Computed values

formula	space group	system	functional	result
lithium samarium sulfide (LiSmS2)	#166	-	Boltzmann equation in r²SCAN	average phonon broadening relative to mode frequency at 300 K from the BTE with the r2SCAN functional 21.00 %
Ag2BaGeS4	#152	-	Boltzmann equation in r²SCAN	average phonon broadening relative to mode frequency at 300 K from the BTE with the r2SCAN functional 8.64 %
iron chromium oxide (Fe2Cr3O12)	#14	temperature: 300	Boltzmann equation in r²SCAN	average phonon broadening relative to mode frequency at 300 K from the BTE with the r2SCAN functional 6.70 %; off-diagonal fraction κOD/κL at 300 K (BTE, r2SCAN) 68.00 %